formula, space group, case, method, remark, result
Li2CuCdF6, C2/c, -, r2SCAN+U, -, hull distance 66 meV/atom; crystal density 4.20 g/cm^3
La2LuAlS6, R3, -, r²SCAN, without LO-TO splitting, highest optical phonon frequency at Γ 369 cm⁻¹
MnBiO4, -, "film with its surfaces parallel to the (110) planes, thickness ≈ 8 Å, indices referred to the ordered cell", r²SCAN, -, maximum local spin moment 2.446 μ_B
sodium chromate(VI) (Na2CrO4), Cmcm, hole carriers, r2SCAN + SOC, -, largest ratio of power factor to scattering time at room temperature 9.4 ×10¹⁰ W/(m K² s); largest ratio of power factor to scattering time at 600 K 18 ×10¹⁰ W/(m K² s); largest ratio of power factor to scattering time at 900 K 19 ×10¹⁰ W/(m K² s)